{"formula": "cubic indium phosphide", "sg": "F4̄3m, no. 216", "xc": "HSE06, with r2SCAN's spin-orbit correction", "calculated absorber band gap in the cell [eV]": 1.34, "experimental value": "band gap 1.41 eV (direct)"}
{"formula": "Ti₂AlC(0001)/Be₂C(111) stack", "xc": "r2SCAN+rVV10", "minimum interfacial distance [Å]": 2.36, "potential step due to the interface dipole [eV]": 1.68}
{"formula": "zirconium tungsten nitride ZrWN", "sg": "Imma, no. 74", "case": "using the TiWN cell parameters", "xc": "r2SCAN+SOC", "mean density of states in a window of roughly ±0.2 eV centred on EF [states/eV per atom]": 0.352}
{"formula": "lanthanum gold zinc germanide LaAuZn₂Ge", "sg": "I4mm, no. 107", "xc": "r²SCAN", "ρλ figure of merit for c-axis transport [10⁻¹⁶ Ω m²]": 18.60}
{"formula": "Sr2YPaAs4", "sg": "P2/m", "xc": "r2SCAN+rVV10", "shortest Pa–As bond length [Å]": 2.83, "shortest Y–As bond length [Å]": 2.92, "shortest Sr–As bond length [Å]": 3.11}
{"formula": "Si₂GeSn", "sg": "P2/m, no. 10", "case": "(100) facet, 6.7 Å slab, dangling bonds saturated with H", "xc": "r2SCAN+rVV10", "surface ionization energy [eV]": 4.4}
{"formula": "chalcopyrite silver thiogallate", "case": "+1.6% equibiaxial strain in (100)", "xc": "PBEsol", "electron band mass [mₑ]": 0.13}
{"formula": "CrFe2Zn", "sg": "Cmmm", "xc": "r²SCAN", "volume-normalised absorption cross-section of a small spherical particle in water over 400–700 nm [μm²/μm³]": 12, "volume-normalised absorption cross-section of a small spherical particle in water over 700–1350 nm [μm²/μm³]": 4.8}
{"formula": "C26H26N2S4", "sg": "P1", "xc": "r2SCAN+rVV10 shifted to the HSE06 gap", "calculated absorption onset energy minus bandgap [eV]": 0.02, "E_onset (direct absorption, α = 10/μm) [eV]": 3.33, "direct absorption coefficient at 589 nm [per μm]": 0.00, "maximum theoretical PV efficiency for a 0.5-micrometer-thick absorber (direct absorption only) [%]": 12.4}
{"formula": "NbNi₃Pt₄ intermetallic", "sg": "I4/mmm, no. 139", "xc": "r²SCAN", "niobium 4d occupation number per atom": 4.1, "niobium 4d band centre (filled states only, Fermi level at zero) [eV]": -3.84, "nickel 3d occupation number per atom": 8.8, "nickel 3d band centre (filled states only, Fermi level at zero) [eV]": -1.81, "platinum 5d occupation number per atom": 8.9, "platinum 5d band centre (filled states only, Fermi level at zero) [eV]": -3.99}
{"formula": "CuZn2InSe4", "sg": "I-42m", "xc": "r²SCAN", "remark": "signs depend on the cell's orientation", "clamped-ion electro-optic coefficient r63 [pm/V]": -1.65, "clamped-ion electro-optic coefficient r41 [pm/V]": -1.71}
{"formula": "lanthanum platinum selenide La₅PtSe₄", "sg": "I4/mmm, no. 139", "xc": "r2SCAN+rVV10", "density of states at the Fermi energy [per eV per atom]": 0.58}
{"formula": "AuCd-type MoPt", "xc": "PBEsol + SOC", "electron–phonon mass-enhancement parameter λ": 0.49, "share of the total EPC constant due to the three lowest-frequency phonon branches [%]": 25, "superconducting Tc [K]": 1.4, "Tc (anisotropic) [K]": 1.6, "McMillan Tc [K]": 1.5, "Allen-Dynes superconducting critical temperature [K]": 1.5}
{"formula": "ilmenite-type MnNiO3", "sg": "R-3", "case": "-1% biaxial strain in the (0001) plane", "xc": "HSE06+BSE", "lowest direct exciton binding energy [eV]": 0.978, "lowest optically allowed excitonic transition energy [eV]": 2.587}
{"formula": "Pd₃Ga intermetallic", "sg": "I4/mcm, no. 140", "xc": "r²SCAN", "Drude plasma energy ħΩ_p [eV]": 4.41, "rms electron group velocity at EF [×10⁵ m/s]": 4.68, "electrical resistivity times electron MFP [×10⁻¹⁶ Ω m²]": 12.9, "minimum plasma energy ħω_p [eV]": 4.31, "largest intraband plasma frequency [eV]": 4.45, "electrical resistivity times electron mean free path (ρ·λ) for transport along the best axis [×10⁻¹⁶ Ω m²]": 12.3}
{"formula": "CaCuGa intermetallic", "sg": "C2/m, no. 12", "xc": "r²SCAN", "⟨V_Bader⟩(Ca) [Å^3]": 14.1, "⟨V_Bader⟩(Cu) [Å^3]": 21.1, "⟨V_Bader⟩(Ga) [Å^3]": 23.4}